Computed values

| Formula | Symmetry | Functional | Remark | Result |
|---|---|---|---|---|
| Mn2NiZn9 | P-1 | DFT-r2SCAN | - | formation energy relative to the convex hull 70 meV/atom; E_coh 2.10 eV per atom; density of states at the Fermi level 0.31 per eV per atom; Sommerfeld constant without mass enhancement 8.6 mJ/(mol K²); D_calc 7.69 g/cm3 |
| Li4RhCuSn2 | P-4m2 | DFT-r2SCAN | - | formation energy relative to the convex hull 18 meV/atom; E_coh 3.18 eV per atom; density of states at the Fermi level 0.34 per eV per atom; Sommerfeld constant without mass enhancement 6.48 mJ/(mol K²); D_calc 5.85 g/cm3; formation energy E_f calculated with spin–orbit coupling (SOC) -0.410 eV per atom |
| Pt3Cu2Au | P-3m1 | DFT-r2SCAN | - | formation energy relative to the convex hull 24 meV/atom; E_coh 4.82 eV per atom; density of states at the Fermi level 0.43 per eV per atom; Sommerfeld constant without mass enhancement 6.12 mJ/(mol K²); D_calc 17.3 g/cm3; formation energy E_f calculated with spin–orbit coupling (SOC) -0.109 eV per atom |
| Cs2AgSnCl6 | I4/mmm | r2SCAN+rVV10 | - | formation energy relative to the convex hull 54 meV/atom; E_coh 3.25 eV per atom; density of states at the Fermi level 0.13 per eV per atom; Sommerfeld constant without mass enhancement 3.1 mJ/(mol K²); D_calc 4.04 g/cm3; formation energy E_f calculated with spin–orbit coupling (SOC) -1.637 eV per atom |
| Ag3Al5 | Amm2 | DFT-r2SCAN | - | formation energy relative to the convex hull 38 meV/atom; E_coh 3.32 eV per atom; density of states at the Fermi level 0.31 per eV per atom; Sommerfeld constant without mass enhancement 5.92 mJ/(mol K²); D_calc 5.81 g/cm3 |
| Ag4Au3Ga | Immm | DFT-r2SCAN | - | formation energy relative to the convex hull 79 meV/atom; E_coh 3.10 eV per atom; density of states at the Fermi level 0.28 per eV per atom; Sommerfeld constant without mass enhancement 5.20 mJ/(mol K²); D_calc 13.1 g/cm3; formation energy E_f calculated with spin–orbit coupling (SOC) -0.025 eV per atom |
| Ti5PtSb2 | I4/mcm | DFT-r2SCAN | - | formation energy relative to the convex hull 9 meV/atom; E_coh 4.95 eV per atom; density of states at the Fermi level 0.77 per eV per atom; Sommerfeld constant without mass enhancement 14.48 mJ/(mol K²); D_calc 7.85 g/cm3; formation energy E_f calculated with spin–orbit coupling (SOC) -0.674 eV per atom |
| Ca3ScHf2As6 | C2/m | DFT-r2SCAN | - | formation energy relative to the convex hull 15 meV/atom; E_coh 4.72 eV per atom; density of states at the Fermi level 0.20 per eV per atom; Sommerfeld constant without mass enhancement 5.8 mJ/(mol K²); D_calc 5.86 g/cm3; formation energy E_f calculated with spin–orbit coupling (SOC) -1.371 eV per atom |
| Tb3Tl5 | Cmcm | DFT-r2SCAN | 4f levels left out | formation energy relative to the convex hull 0.0 meV/atom; density of states at the Fermi level 0.48 per eV per atom; Sommerfeld constant without mass enhancement 9.04 mJ/(mol K²); D_calc 11.68 g/cm3; formation energy E_f calculated with spin–orbit coupling (SOC) -0.473 eV per atom |
| SnBiAs2 | R3m | r2SCAN+rVV10 | - | formation energy relative to the convex hull 117 meV/atom; E_coh 2.99 eV per atom; density of states at the Fermi level 0.51 per eV per atom; Sommerfeld constant without mass enhancement 4.80 mJ/(mol K²); D_calc 7.43 g/cm3; formation energy E_f calculated with spin–orbit coupling (SOC) 0.073 eV per atom |
| Ti6Ga2P | P-62m | DFT-r2SCAN | - | formation energy relative to the convex hull 0.0 meV/atom; E_coh 4.85 eV per atom; density of states at the Fermi level 0.68 per eV per atom; Sommerfeld constant without mass enhancement 14.49 mJ/(mol K²); D_calc 5.32 g/cm3 |
| In3Ga2Sn3 | Immm | DFT-r2SCAN | - | formation energy relative to the convex hull 131 meV/atom; E_coh 2.70 eV per atom; density of states at the Fermi level 0.47 per eV per atom; Sommerfeld constant without mass enhancement 8.96 mJ/(mol K²); D_calc 7.07 g/cm3; formation energy E_f calculated with spin–orbit coupling (SOC) 0.134 eV per atom |
| CaMnP2 | Pnma | DFT-r2SCAN | - | formation energy relative to the convex hull 52 meV/atom; E_coh 3.95 eV per atom; density of states at the Fermi level 0.05 per eV per atom; Sommerfeld constant without mass enhancement 0.44 mJ/(mol K²); D_calc 3.41 g/cm3 |
| Cu13MoSi3S16 | P-43n | DFT-r2SCAN | - | formation energy relative to the convex hull 0.0 meV/atom; E_coh 4.10 eV per atom; density of states at the Fermi level 0.37 per eV per atom; Sommerfeld constant without mass enhancement 29.0 mJ/(mol K²); D_calc 4.40 g/cm3 |
| Rh2TaSn | I4/mmm | DFT-r2SCAN | - | formation energy relative to the convex hull 80 meV/atom; E_coh 6.00 eV per atom; density of states at the Fermi level 0.66 per eV per atom; Sommerfeld constant without mass enhancement 6.24 mJ/(mol K²); D_calc 13.06 g/cm3; formation energy E_f calculated with spin–orbit coupling (SOC) -0.477 eV per atom |
| Mg5NiAg6 | Immm | DFT-r2SCAN | - | formation energy relative to the convex hull 70 meV/atom; E_coh 2.65 eV per atom; density of states at the Fermi level 0.39 per eV per atom; Sommerfeld constant without mass enhancement 11.0 mJ/(mol K²); D_calc 6.67 g/cm3 |
| LaPdPtSi | P4/nmm | DFT-r2SCAN | - | formation energy relative to the convex hull 105 meV/atom; E_coh 5.60 eV per atom; density of states at the Fermi level 0.48 per eV per atom; Sommerfeld constant without mass enhancement 4.48 mJ/(mol K²); D_calc 9.48 g/cm3; formation energy E_f calculated with spin–orbit coupling (SOC) -0.974 eV per atom |
| Sc4SbTe3 | I4/mmm | r2SCAN+rVV10 | - | formation energy relative to the convex hull 50 meV/atom; E_coh 4.67 eV per atom; density of states at the Fermi level 0.58 per eV per atom; Sommerfeld constant without mass enhancement 10.88 mJ/(mol K²); D_calc 5.65 g/cm3; formation energy E_f calculated with spin–orbit coupling (SOC) -1.267 eV per atom |
| Zr2AlAs | Amm2 | DFT-r2SCAN | - | formation energy relative to the convex hull 93 meV/atom; E_coh 5.35 eV per atom; density of states at the Fermi level 0.27 per eV per atom; Sommerfeld constant without mass enhancement 2.56 mJ/(mol K²); D_calc 6.25 g/cm3 |
| ZrPd12Cu6 | R-3 | DFT-r2SCAN | - | formation energy relative to the convex hull 41 meV/atom; E_coh 4.35 eV per atom; density of states at the Fermi level 0.41 per eV per atom; Sommerfeld constant without mass enhancement 18.2 mJ/(mol K²); D_calc 10.74 g/cm3 |
| Ba5Ag6 | Cmmm | DFT-r2SCAN | - | formation energy relative to the convex hull 10 meV/atom; E_coh 2.75 eV per atom; density of states at the Fermi level 0.61 per eV per atom; Sommerfeld constant without mass enhancement 15.8 mJ/(mol K²); D_calc 5.78 g/cm3 |
| TbNi3Ga2 | P6/mmm | DFT-r2SCAN | - | formation energy relative to the convex hull 11 meV/atom; density of states at the Fermi level 0.47 per eV per atom; Sommerfeld constant without mass enhancement 6.66 mJ/(mol K²); D_calc 8.95 g/cm3 |
| La6Ge2Sb3Te | C2/m | r2SCAN+rVV10 | - | formation energy relative to the convex hull 61 meV/atom; E_coh 5.06 eV per atom; density of states at the Fermi level 0.52 per eV per atom; Sommerfeld constant without mass enhancement 14.6 mJ/(mol K²); D_calc 6.13 g/cm3; formation energy E_f calculated with spin–orbit coupling (SOC) -1.364 eV per atom |
| W4Mo3Cr | P4/mmm | DFT-r2SCAN | - | formation energy relative to the convex hull 62 meV/atom; E_coh 6.47 eV per atom; density of states at the Fermi level 0.52 per eV per atom; Sommerfeld constant without mass enhancement 9.84 mJ/(mol K²); D_calc 14.62 g/cm3; formation energy E_f calculated with spin–orbit coupling (SOC) 0.064 eV per atom |